formula, space group, functional, remark, result
Na5Sb2, R-3m, DFT (r2SCAN), -, volume of the conventional unit cell (hexagonal axes) 611.5 Å³; number of atoms in the cell 21
C2H3P, Cmc21, rVV10, doubtful: two programs disagree under rVV10, volume of the conventional unit cell 310.9 Å³; number of atoms in the cell 24
NiMo, P4/mmm, DFT (PBEsol), -, volume of the conventional unit cell 25.41 Å³; number of formula units Z 1
Na2Be(CO3)2, C2/c, r2SCAN+rVV10, -, volume of the conventional unit cell 475.2 Å³; number of atoms in the cell 44
GdPdSn, Pnma, PBE+U, -, volume of the conventional unit cell (12 atoms) 274.9 Å³
VWIr2, Cmmm, rMS-RPBEl, -, volume of the conventional unit cell 113.9 Å³; number of atoms in the cell 8
Sn2GePb2, R-3m, DFT (PBEsol), -, "volume of the conventional unit cell (hexagonal axes, Z = 6) 1042 Å³"
HfMoNb2N4, Pmm2, DFT (PBEsol), -, volume of the conventional unit cell 83.84 Å³; number of atoms in the cell 8; volume per atom 10.48 Å³
YGa2Al3N6, Cm, DFT (PBEsol), -, volume of the conventional unit cell 282.1 Å³; number of atoms in the cell 24
SrCaNb2O6, I-42m, DFT (PBEsol), -, volume of the conventional unit cell (20 atoms) 251.1 Å³; volume per atom 12.55 Å³
KAs3, I4/mcm, DFT (r2SCAN), doubtful: it relaxed to a cell whose proportions differ from the given one's by over 8%, volume of the conventional unit cell 547.2 Å³; number of formula units Z 4
Nb2MoGe2, P4/mbm, PET-OMat-S (machine-learned potential), -, volume of the conventional unit cell 165.3 Å³; number of atoms in the cell 10
In2Ga2NSb3, P3m1, DFT (r2SCAN), -, volume of the conventional unit cell 219.5 Å³; number of atoms in the cell 8
AgZnGaS3, Cc, DFT (r2SCAN), -, volume of the conventional unit cell 500.6 Å³; number of atoms in the cell 24
ScInN2, P4/mmm, DFT (PBEsol), -, volume of the conventional unit cell 47.76 Å³; number of formula units Z 1; volume per atom 11.94 Å³
RbLiNb2O4, P-3m1, DFT (r2SCAN), -, volume of the conventional unit cell 92.08 Å³; number of formula units Z 1